DFT results

Crystal	Space group	System	Functional	Result
Sc2TeSe2	Immm, #71	at a temperature of 300 K	r2SCAN+rVV10	κ_ph 6.5 W m-1 K-1; k_L (no isotope scattering) 6.6 W m-1 K-1; phonon thermal conductivity for a grain size of 100 nm 4.0 W m-1 K-1; lattice thermal diffusivity 4.4 mm²/s; volumetric heat capacity at constant volume 1.48 MJ/(m³ K); heat-capacity-weighted anharmonic linewidth (% of frequency) 1.9
β-GaAlO3	-	at a temperature of 300 K	r²SCAN	κ_ph 26 W m-1 K-1; k_L (no isotope scattering) 27 W m-1 K-1; phonon thermal conductivity for a grain size of 100 nm 14 W m-1 K-1; lattice thermal diffusivity 9.2 mm²/s; volumetric heat capacity at constant volume 2.88 MJ/(m³ K); heat-capacity-weighted anharmonic linewidth (% of frequency) 0.91
TlNdTe2	R-3m, #166	at a temperature of 300 K	r2SCAN+rVV10	κ_ph 1.3 W m-1 K-1; k_L (no isotope scattering) 1.3 W m-1 K-1; phonon thermal conductivity for a grain size of 100 nm 0.96 W m-1 K-1; lattice thermal diffusivity 1.1 mm²/s; volumetric heat capacity at constant volume 1.14 MJ/(m³ K); heat-capacity-weighted anharmonic linewidth (% of frequency) 3.4
ZnAlBS4	I-4, #82	at a temperature of 600 K	r²SCAN	κ_lat (a axis) 6.0 W m-1 K-1; lattice thermal conductivity κ_l in the b direction 6.0 W m-1 K-1; lattice thermal conductivity κ_l in the c direction 7.3 W m-1 K-1
Gd4Zr3O12	P-1	at 600 K	r²SCAN	κ_lat (a axis) 3.2 W m-1 K-1; lattice thermal conductivity κ_l in the b direction 3.5 W m-1 K-1; lattice thermal conductivity κ_l in the c direction 2.8 W m-1 K-1
AgCu2PSe4	I-42m, #121	at a temperature of 300 K	r²SCAN	κ_lat (a axis) 0.73 W m-1 K-1; lattice thermal conductivity κ_l in the b direction 0.73 W m-1 K-1; lattice thermal conductivity κ_l in the c direction 0.49 W m-1 K-1
ScInS3	Cmc21, #36	at a temperature of 600 K	r2SCAN+rVV10	κ_ph 2.4 W m-1 K-1; k_L (no isotope scattering) 2.4 W m-1 K-1; phonon thermal conductivity for a grain size of 100 nm 1.7 W m-1 K-1; lattice thermal diffusivity 1.4 mm²/s; volumetric heat capacity at constant volume 1.73 MJ/(m³ K); heat-capacity-weighted anharmonic linewidth (% of frequency) 4.2
BaCaSi	P4/nmm	at 600 K	r²SCAN	κ_lat (a axis) 1.3 W m-1 K-1; lattice thermal conductivity κ_l in the b direction 1.3 W m-1 K-1; lattice thermal conductivity κ_l in the c direction 0.75 W m-1 K-1
InGeSbO6	P42nm, #102	at a temperature of 300 K	r²SCAN	κ_lat (a axis) 18 W m-1 K-1; lattice thermal conductivity κ_l in the b direction 18 W m-1 K-1; lattice thermal conductivity κ_l in the c direction 20 W m-1 K-1
SrPd4O8	R-3m	at 300 K	r²SCAN	κ_ph 8.9 W m-1 K-1; k_L (no isotope scattering) 9.0 W m-1 K-1; phonon thermal conductivity for a grain size of 100 nm 6.4 W m-1 K-1; lattice thermal diffusivity 4.2 mm²/s; volumetric heat capacity at constant volume 2.09 MJ/(m³ K); heat-capacity-weighted anharmonic linewidth (% of frequency) 1.4
Y3FeO6	Cmc21, #36	at a temperature of 600 K	r2SCAN+U	κ_lat (a axis) 2.7 W m-1 K-1; lattice thermal conductivity κ_l in the b direction 2.3 W m-1 K-1; lattice thermal conductivity κ_l in the c direction 3.7 W m-1 K-1
CuScS2	Pnma	at 300 K	r²SCAN	κ_lat (a axis) 2.1 W m-1 K-1; lattice thermal conductivity κ_l in the b direction 2.4 W m-1 K-1; lattice thermal conductivity κ_l in the c direction 2.0 W m-1 K-1